## BiInSe₃ [R3m]
r2SCAN+rVV10 results
unit cell volume (hexagonal axes, 15 atoms): 407.6 Å³

## WMo₂Si₆ [C222]
PET-OMat-S (machine-learned potential) results
cell volume (18 atoms): 244.0 Å³

## TiSnSi₂O₈ [Pm]
MACE-MPA-0 (machine-learned potential) results
conventional cell volume: 117.2 Å³
number of atoms in the cell: 12

## hexagonal-diamond germanium
optB86b-vdW results
unit cell volume (4 atoms): 95.62 Å³
volume per atom: 23.91 Å³

## T′-phase Eu₂CuO₄
MACE-MPA-0 (machine-learned potential) results
unit cell volume: 187.8 Å³
number of atoms in the cell: 14

## CsRbCd₂Sb₂ [P4mm]
PET-OMAD-S (machine-learned potential) results
unit-cell volume: 205.6 Å³
number of formula units Z: 1

## Tb₃CuSnS₇ [P6₃]
r²SCAN results
cell volume (24 atoms): 515.0 Å³
volume per atom: 21.46 Å³

## Be₃Ti [R-3m]
GGA-PBEsol results
conventional cell volume (hexagonal axes): 360.9 Å³
number of atoms in the cell: 36
volume per atom: 10.02 Å³

## RaTa₂O₆ [Cmcm]
r²SCAN results
unit cell volume (72 atoms): 1012 Å³

## FeGa2O4 [Fd-3m]
r2SCAN+rVV10 results
volume of the conventional unit cell (56 atoms): 584.1 Å³

## MgCu2ZrTe4 [I-42m]
r2SCAN+rVV10 results
cell volume V: 474.1 Å³
number of formula units Z: 2
volume per atom: 29.63 Å³

## CuSnAsTe [R3m]
r2SCAN+rVV10 results
unit cell volume (hexagonal axes, Z = 3): 321.2 Å³

## CrPtAl [P6₃/mmc]
vdW-DF-cx results
remark: not the ground state
unit-cell volume: 87.59 Å³
number of formula units Z: 2

## InGeBiS [P3m1]
HSE06+D3(BJ) results
volume of the conventional unit cell (Z = 1): 110.0 Å³
volume per atom: 27.50 Å³

## HgAsP [R3m]
r²SCAN results
unit cell volume (hexagonal axes): 234.9 Å³
number of formula units Z: 3

## Al₃RhO₆ [R-3]
r²SCAN results
unit cell volume (hexagonal axes): 542.4 Å³
number of atoms in the cell: 60
volume per atom: 9.040 Å³

## Al₄P₃Sb [R3m]
GFN1-xTB (tight binding) results
conventional cell volume (hexagonal axes): 532.6 Å³
number of formula units Z: 3

## sodium hydroselenide [P2₁/m]
r²SCAN results
conventional cell volume (6 atoms): 116.0 Å³

## SrCoGa [Pbcm]
GGA-PBE results
cell volume: 252.7 Å³
number of formula units Z: 4
volume per atom: 21.06 Å³

## Ni₇Be [Fm-3m]
r²SCAN results
unit cell volume: 325.8 Å³
number of atoms in the cell: 32

## CsCl-type MgAu
GGA-PBEsol results
unit cell volume (Z = 1): 34.51 Å³
volume per atom: 17.26 Å³

## AgBiSeCl2 [Cmcm]
r2SCAN+D4 results
volume of the conventional unit cell: 505.0 Å³
number of formula units Z: 4

## Zr5Cu3 [P4/mmm]
MACE-MPA-0 (machine-learned potential) results
unit-cell volume (8 atoms): 152.4 Å³

## SrCuSb2 [P4/nmm]
GGA-PBEsol results
unit-cell volume: 201.5 Å³
number of formula units Z: 2
volume per atom: 25.19 Å³